Calculated properties

* NbAu3 (space group P4/nmm, no. 129): HSE06 unit cell volume (Z = 2) 141.6 Å³, volume per atom 17.70 Å³
* NbBr2Cl3 (space group C2/m, no. 12): r2SCAN+rVV10 unit cell volume 2005 Å³, number of atoms in the cell 72
* CsH2SbO4 (space group P2_1, no. 4): MACE-MPA-0 (machine-learned potential) unit cell volume (16 atoms) 299.4 Å³, volume per atom 18.71 Å³
* Ba2CaB2Se6 (space group C2/m, no. 12): PBEsol unit cell volume 585.0 Å³, number of atoms in the cell 22, volume per atom 26.59 Å³
* LiSb3O4Cl2 (space group Amm2): PBEsol unit cell volume (Z = 2) 323.0 Å³, volume per atom 16.15 Å³
* MoCu5 (space group P4/mmm): r²SCAN unit cell volume (Z = 1) 73.02 Å³, volume per atom 12.17 Å³
* CsSnO6I (space group P312, no. 149): SevenNet-0 (machine-learned potential) unit cell volume (Z = 1) 174.1 Å³
* KS (space group P-6m2, no. 187): HSE06 unit cell volume 124.7 Å³, number of atoms in the cell 4, volume per atom 31.18 Å³
* VReS4 (space group P-3m1): PBE+D3(BJ) unit cell volume 196.6 Å³, number of formula units Z 2
* B2 WMo (space group Pm-3m): PET-OMAD-S (machine-learned potential) unit cell volume (2 atoms) 31.00 Å³
* BaBe2(BO3)2 (space group C2/m): r²SCAN unit cell volume (22 atoms) 241.1 Å³, volume per atom 10.96 Å³
* Cs2NiF5 (space group P4/mmm, no. 123): r²SCAN unit cell volume 166.7 Å³, number of formula units Z 1